[MACE-MPA-0 (machine-learned potential)] YNiAl2 [Cmmm, #65]: unit-cell volume (Z = 4) = 298.5 Å³
[r2SCAN+D3(BJ)] HfZr2Pd [P4/mmm]: unit-cell volume = 80.47 Å³, number of atoms in the cell = 4